a thermal average over PBEsol's bands (fitted to HSE06's, with spin-orbit coupling) predicts that tetragonal ordered Cd0.5Zn0.5Te (space group I-42d, tetragonal) (carriers: electrons) has an electrons' conductivity mass on HSE06's bands of 0.113 mₑ.